{"formula": "NaCu₃F₆", "sg": "No. 65", "xc": "r2SCAN", "ΔE_hull [meV atom⁻¹]": 53, "cohesive energy Ec [eV atom⁻¹]": 3.73, "density of states at the Fermi energy [per eV per atom]": 0.44, "Sommerfeld parameter γ from the bare DOS at EF [mJ/(mol K²)]": 10.4, "D_calc [g/cm3]": 4.44}
{"formula": "MgV₆Ge₆", "sg": "No. 191", "xc": "r2SCAN", "ΔE_hull [meV atom⁻¹]": 72, "cohesive energy Ec [eV atom⁻¹]": 4.36, "density of states at the Fermi energy [per eV per atom]": 0.41, "Sommerfeld parameter γ from the bare DOS at EF [mJ/(mol K²)]": 12.7, "D_calc [g/cm3]": 6.44}
{"formula": "cubic perovskite SrCrO3", "sg": "Pm-3m", "xc": "r2SCAN", "ΔE_hull [meV atom⁻¹]": 23, "cohesive energy Ec [eV atom⁻¹]": 5.44, "density of states at the Fermi energy [per eV per atom]": 0.45, "Sommerfeld parameter γ from the bare DOS at EF [mJ/(mol K²)]": 5.25, "D_calc [g/cm3]": 5.63}
{"formula": "YMg₅Sn₆", "sg": "No. 12", "xc": "r2SCAN", "ΔE_hull [meV atom⁻¹]": 147, "cohesive energy Ec [eV atom⁻¹]": 2.86, "density of states at the Fermi energy [per eV per atom]": 0.38, "Sommerfeld parameter γ from the bare DOS at EF [mJ/(mol K²)]": 10.8, "D_calc [g/cm3]": 5.17, "spin-orbit-corrected formation energy per atom [eV atom⁻¹]": -0.176}